tetragonal BaSr₂Au₂ (P4/mbm, #127) / r²SCAN / V_zz(Ba): 5.57 ×10²¹ V/m² / EFG asymmetry (Ba): 0.00 / abs(C_Q) for Ba: 31.8 MHz / maximum barium nuclear quadrupole resonance (NQR) frequency: 15.9 MHz / V_zz(Sr): 4.16 ×10²¹ V/m² / EFG asymmetry (Sr): 0.14
triclinic Sr₈Au₂P (P1̄, #2) / r²SCAN / V_zz(P): 0.82 ×10²¹ V/m² / EFG asymmetry (P): 0.72
hexagonal BaTa₃Se₆ (P6₃/mcm, #193) / r2SCAN+rVV10 / V_zz(Ba): -13.3 ×10²¹ V/m² / EFG asymmetry (Ba): 0.00 / abs(C_Q) for Ba: 75.7 MHz / maximum barium nuclear quadrupole resonance (NQR) frequency: 37.8 MHz / V_zz(Se): -3.39 ×10²¹ V/m² / EFG asymmetry (Se): 0.48
orthorhombic La₂Pd₈B (Amm2, #38) / r²SCAN / V_zz(La): -3.88 ×10²¹ V/m² / EFG asymmetry (La): 0.48 / abs(C_Q) for La: 19.3 MHz / maximum lanthanum nuclear quadrupole resonance (NQR) frequency: 4.04 MHz / V_zz(B): 0.96 ×10²¹ V/m² / EFG asymmetry (B): 0.74